First-principles data

Within PET-OMat-S (machine-learned potential), RuPd3Pt2Si3 (Amm2) is found to have a unit-cell volume (Z = 2) of 262.7 Å³.

Pu6In2C (Fm-3m) was studied in r²SCAN, where its unit cell volume equals 904.7 Å³ and its number of formula units Z equals 4.

Within SevenNet-0 (machine-learned potential), the Nb-Mn-Ru compound NbMn₈Ru₃ (P3m1) is found to have a unit-cell volume (12 atoms) of 146.4 Å³.

Pb₆Nb₂S₁₁ (lead niobium sulfide) (P3̄) was studied in r²SCAN, where its volume of the unit cell equals 593.6 Å³ and its number of atoms in the cell equals 19.

Within GGA-PBEsol, HfTa₃Ga₂N₂ (hafnium tantalum gallium nitride) (P3m1) is found to have a unit cell volume (Z = 1) of 111.5 Å³.

Sr2PdGa (R3m) was studied in rev-vdW-DF2, where its cell volume (hexagonal axes, Z = 3) equals 397.7 Å³.

the Hf-Pd-Zn compound HfPd₆Zn (P4/mmm) was studied in GGA-PBEsol, where its volume of the unit cell (Z = 1) equals 119.0 Å³ and its volume per atom equals 14.88 Å³.

Hg₃AsClI₂ (Pm) was studied in HSE, where its cell volume V (Z = 1) equals 251.9 Å³.

BaRu2Ga5 (Immm) was studied in r²SCAN, where its cell volume (16 atoms) equals 335.5 Å³ and its volume per atom equals 20.97 Å³.

MgSnO₃ (magnesium tin oxide) (Pnma) was studied in PBE+D3, where its unit cell volume (Z = 4) equals 230.5 Å³.

BaBe₂As₂ (barium beryllium arsenide) (I4/mmm) was studied in r²SCAN, where its volume of the unit cell equals 198.3 Å³ and its number of formula units Z equals 2.

Within PET-OMat-S (machine-learned potential), GaSb (gallium antimonide) (R3̄m) is found to have a unit cell volume (hexagonal axes) of 365.3 Å³ and a number of formula units Z of 6.

SnSi2O6 (C222) was studied in GGA-PBEsol, where its conventional cell volume equals 294.2 Å³ and its number of atoms in the cell equals 18.

the Al-Co-Cu compound Al₂CoCu (P4/mmm) was studied in LDA, where its unit cell volume equals 46.53 Å³ and its number of formula units Z equals 1.

Within GGA-PBEsol, MgTe (P42/mnm) is found to have a cell volume V (8 atoms) of 278.8 Å³ and a volume per atom of 34.85 Å³.

Ba₃NiTe₄ (barium nickel telluride) (Cmcm) was studied in r²SCAN, where its cell volume (128 atoms) equals 4954 Å³ and its volume per atom equals 38.70 Å³.